Simulation summary

Compound  Space group  Case  Functional  Remark  Result
Ag3Zn2In2  P-1, #2  -  r2SCAN  -  absorption of a small sphere in water (400 to 700 nm) 8.8 μm²/μm³; absorption of a small sphere in water (700 to 1350 nm) 2.6 μm²/μm³
(HfO2)0.711(Al2O3)0.205(TiO2)0.084 glass  -  -  r2SCAN  a learned potential made the glass  static dielectric constant 16.643
ordered MgS0.5Se0.25Te0.25  Amm2, #38  -  TASK  -  hole mass (harmonic mean over directions) 0.611 m_e
Ca3MgAg2  P4/mmm, #123  -  r2SCAN  -  interband ε2 (0.5 eV) 35; interband ε2 (0.75 eV) 9.7; interband ε2 (1 eV) 5.5; interband ε2 (1.25 eV) 4.8; interband ε2 (1.5 eV) 5.4; interband ε2 (2 eV) 6.7
HgPuV2O8  C2/m, #12  -  r2SCAN+U  -  other spins edge below the valence band top 0.63 eV; other spins edge above the conduction band bottom 0.78 eV
Ca4Ta2O9  P21/c, #14  -  r2SCAN  -  bulk modulus 141 GPa
V3Ru3Ga2  R3m, #160  -  r2SCAN  -  lattice constant a 4.227 Å; lattice constant c 20.73 Å; density 9.249 g/cm³; mean distance to the nearest neighbour 2.564 Å
CaYGa3  Cmcm, #63  -  r2SCAN  -  shear modulus 44.8 GPa; Young's modulus 107 GPa; Poisson ratio 0.20; density 4.92 g/cm³; hydrostatic bulk modulus 57.6 GPa; universal anisotropy index 0.23
PbCdUO6  Pmma, #51  -  r2SCAN  -  bulk modulus 135 GPa
C4H14CaN2O7  P-1  -  r2SCAN + SOC  -  valence spin splitting 0.00 meV; valence spin splitting coefficient α 0.00 eV Å; conduction spin splitting 0.00 meV; conduction spin splitting coefficient α 0.00 eV Å
LaRuSn3  I4mm, #107  -  PET-OMAD-S (machine-learned potential)  -  lowest optical phonon at the zone centre (negative if imaginary) 62.17 cm⁻¹
ordered Ga0.25Al0.75Sb  P-43m, #215  gallium-on-aluminum antisite, under the most favorable growth conditions for the defect  r2SCAN+rVV10 with HSE06 band edges  -  formation energy with Fermi level in mid gap -0.02 eV